| formula | space group | case | method | result |
|---|---|---|---|---|
| Au7Hg | #187 | - | r2SCAN meta-GGA | volume 18 Å³ per atom |
| zinc blende RuC | - | temperature: 300 | r2SCAN meta-GGA | lattice thermal conductivity along c at 300 K by the Boltzmann equation in r2SCAN 133.99 W/(m K); rise in the lattice thermal conductivity in r2SCAN at 300 K with one isotope of each element 26.7 % |
| PdAg8 | #139 | - | MACE-MPA-0 (machine-learned potential) | lowest optical phonon at the zone centre (negative if imaginary) 84.35 cm⁻¹ |
| Na3NiF6 | P21/c | - | r²SCAN+U | field gradient Vzz (Ni) 16.6 ×10²¹ V/m²; field gradient's asymmetry (Ni) 0.09; quadrupole coupling size (Ni) 65.2 MHz; highest NQR line (Ni) 32.6 MHz |